Simulation summary

Calculations on Ir-193 Moessbauer spectrometry of Y$_{3}$Ir$_{2}$Ga$_{7}$ (space group No. 65) with DFT (r2SCAN) yield an Ir isomer shift relative to Ir metal of 0.53 mm/s.
Calculations on Ir-193 Moessbauer spectrometry of Ba$_{3}$BiRuIrO$_{9}$ (space group No. 9) with DFT (r2SCAN) yield an Ir isomer shift relative to Ir metal of -0.84 mm/s.
Calculations on Ir-193 Moessbauer spectrometry of La$_{3}$Ir$_{2}$Si$_{3}$ (space group No. 63) with DFT (r2SCAN) yield an Ir isomer shift relative to Ir metal of 1.04 mm/s.
With DFT (r2SCAN), we obtain for Ir-193 Moessbauer spectrometry of La$_{8}$RuIr$_{2}$Pt (space group No. 10) an Ir isomer shift relative to Ir metal of 3.70 mm/s.
Calculations on the 193Ir Mössbauer spectrum of BaMgIrZn2 (space group P4/mmm) with DFT (r2SCAN) yield an Ir isomer shift relative to Ir metal of 0.51 mm/s.
Calculations on Ir-193 Moessbauer spectrometry of V$_{2}$Ni$_{6}$Ir (space group No. 12) with DFT (r2SCAN) yield an Ir isomer shift relative to Ir metal of 1.58 mm/s.
Calculations on Ir-193 Moessbauer spectrometry of La$_{6}$IrZn$_{5}$ (space group No. 65) with DFT (r2SCAN) yield an Ir isomer shift relative to Ir metal of 2.28 mm/s.
With DFT (r2SCAN), we obtain for Ir-193 Moessbauer spectrometry of MnIrO$_{4}$ (space group No. 109) an Ir isomer shift relative to Ir metal of -0.73 mm/s.
Calculations on Ir-193 Moessbauer spectrometry of RhIr$_{2}$Te$_{6}$ (space group No. 12) with DFT (r2SCAN) yield an Ir isomer shift relative to Ir metal of -0.63 mm/s.
With DFT (r2SCAN), we obtain for Ir-193 Moessbauer spectrometry of Y$_{2}$Ir$_{2}$Si$_{2}$C (space group No. 12) an Ir isomer shift relative to Ir metal of 0.54 mm/s.